Computed values

When TaWC (P3m1, trigonal) is calculated with PET-OMAD-S (machine-learned potential), the unit cell volume (Z = 1) is 38.75 Å³ and the volume per atom is 12.92 Å³.

We ran MACE-MPA-0 (machine-learned potential) on Au2GeSe3 (Cc) and found that its volume of the unit cell is 622.8 Å³ and its number of formula units Z is 4.

We ran GGA-PBEsol on InGaP2 (P3m1, trigonal) and found that its unit cell volume is 90.73 Å³ and its number of atoms in the cell is 4.

When RbCaAs (P4/nmm) is calculated with r²SCAN+rVV10, the volume of the conventional unit cell is 206.3 Å³ and the number of formula units Z is 2.

When germanium tetrafluoride (I-43m, cubic) is calculated with rVV10, the cell volume (10 atoms) is 154.0 Å³.

When KInSe (Cmcm, orthorhombic) is calculated with optB86b-vdW, the unit cell volume is 345.3 Å³, the number of atoms in the cell is 12 and the volume per atom is 28.78 Å³.

When Pd2B (Pbcn, orthorhombic) is calculated with r²SCAN, the cell volume is 152.4 Å³ and the number of formula units Z is 4.

When TiMoGeC3 (P3m1, trigonal) is calculated with r²SCAN, the volume of the conventional unit cell (12 atoms) is 151.8 Å³.

We ran r²SCAN+D3(BJ) on RbKZnO2 (I4mm, tetragonal) and found that its cell volume is 211.3 Å³, its number of formula units Z is 2 and its volume per atom is 21.13 Å³.

We ran HSE on MgCdPbHgSe4 (I-4, tetragonal) and found that its unit-cell volume (Z = 2) is 494.6 Å³ and its volume per atom is 30.91 Å³.

We ran TM on Sr3Ta2HfO9 (P-3m1, trigonal) and found that its cell volume (15 atoms) is 201.4 Å³.

When TeAsI (C2/m, monoclinic) is calculated with PET-MAD-S 1.6+D3(BJ) (machine-learned potential), the unit cell volume (Z = 4) is 380.8 Å³.

We ran PBE+U on EuPtCl4 (Pbcn, orthorhombic) and found that its unit cell volume (24 atoms) is 621.4 Å³.

We ran r²SCAN+rVV10 on NbTeF2 (Cmcm) and found that its unit cell volume is 277.0 Å³ and its number of atoms in the cell is 16.

When hcp magnesium is calculated with AM05, the conventional cell volume is 45.15 Å³ and the number of atoms in the cell is 2.

When strontium carbonate (R32, rhombohedral) is calculated with HSE, the unit-cell volume (hexagonal axes) is 219.2 Å³ and the number of atoms in the cell is 15.

We ran DFT-LDA on ZrMoS5 (Pm, monoclinic) (remark: doubtful: the cell's symmetry or starting geometry may have kept it from a lower structure) and found that its volume of the unit cell is 155.7 Å³ and its number of atoms in the cell is 7.

When Ca3AlAs3 (Pnma, orthorhombic) is calculated with r²SCAN, the cell volume is 688.2 Å³ and the number of atoms in the cell is 28.

We ran r²SCAN on Hf4ZrSc3Al12 (P1, triclinic) and found that its unit cell volume (Z = 1) is 368.5 Å³.

When Ti4Fe5Zn (P4/mmm, tetragonal) is calculated with r²SCAN, the unit cell volume (Z = 1) is 134.6 Å³ and the volume per atom is 13.46 Å³.

When AgPbZn2(AsO4)3 (C2/c, monoclinic) is calculated with r²SCAN, the unit cell volume (Z = 4) is 1005 Å³.

When PdNiGe (P4/nmm, tetragonal) is calculated with r²SCAN+rVV10, the unit cell volume (6 atoms) is 80.05 Å³.

We ran r²SCAN on Na2SrAl4Si4O16 (Iba2) and found that its volume of the conventional unit cell is 1391 Å³ and its number of formula units Z is 4.

We ran r²SCAN on RuRh2Pt (P4/mmm, tetragonal) and found that its cell volume V (4 atoms) is 56.16 Å³.